| Compound | Space group | Functional | Result |
|---|---|---|---|
| Ca3MgPSbI2 | Pm | PBEsol | cell volume 242.5 Å³; number of atoms in the cell 8; volume per atom 30.31 Å³ |
| RhPd2H5 | I-4m2 | r2SCAN | cell volume (16 atoms) 121.4 Å³; volume per atom 7.590 Å³ |
| YZrPt2 | P4/mmm | SCAN+rVV10 | cell volume (Z = 1) 78.44 Å³ |
| YInGa2Al2P6 | Cm | MACE-MPA-0 (machine-learned potential) | cell volume (24 atoms) 555.5 Å³; volume per atom 23.15 Å³ |
| Y3MnO | P4/mbm | r2SCAN | cell volume (10 atoms) 215.7 Å³ |
| TiNb2C2 | C2/c | PET-MAD-S 1.6 (machine-learned potential) | cell volume (20 atoms) 256.6 Å³ |
| Ce3GaN | Pm-3m | PBEsol | cell volume (5 atoms) 108.1 Å³; volume per atom 21.61 Å³ |
| Fe5CoPt6 | Immm | PET-OMat-S (machine-learned potential) | cell volume (Z = 2) 333.7 Å³ |
| samarium arsenate | I4_1/a | r2SCAN | cell volume 294.7 Å³; number of atoms in the cell 24 |
| AgCu2GaS4 | Pmn21 | PBEsol | cell volume 303.8 Å³; number of formula units Z 2 |
| K2LiAgSe2 | P-4m2 | PBEsol | cell volume (Z = 1) 147.9 Å³ |
| MgZn5Se3Te3 | P3m1 | vdW-DF-cx | cell volume (12 atoms) 323.7 Å³ |
| MgCd3S3Se | Cm | r2SCAN | cell volume 408.7 Å³; number of formula units Z 2 |
| wurtz-stannite AgCd2GaSe4 | - | HSE06 | cell volume (Z = 2) 434.0 Å³ |
| zinc telluride | R3m | HSE06 | cell volume (hexagonal axes, 18 atoms) 522.4 Å³ |
| cubic SrVO3 | Pm-3m | PET-OMat-S (machine-learned potential) | cell volume (5 atoms) 59.76 Å³; volume per atom 11.95 Å³ |
| Mg14FeGa | Amm2 | r2SCAN | cell volume 675.2 Å³; number of atoms in the cell 32; volume per atom 21.10 Å³ |
| SrVF6 | R-3m | r2SCAN | cell volume (hexagonal axes) 303.6 Å³; number of formula units Z 3; volume per atom 12.65 Å³ |
| CoAg3Cu4 | P2/m | EAM (force field) | cell volume 112.9 Å³; number of atoms in the cell 8 |
| NiCuAg3 | Cm | PET-OMat-S (machine-learned potential) | cell volume (10 atoms) 151.5 Å³; volume per atom 15.15 Å³ |
| Ag2ZnGeTe2Se2 | P1 | PBEsol | cell volume (8 atoms) 214.1 Å³ |
| CoF2 | P42/mnm | HSE06 | cell volume (6 atoms) 70.86 Å³ |
| Zr2InC MAX phase | - | PBEsol | cell volume 143.4 Å³; number of atoms in the cell 8; volume per atom 17.92 Å³ |
| ZnBeS2 | P-4m2 | HSE06 | cell volume (Z = 1) 67.96 Å³ |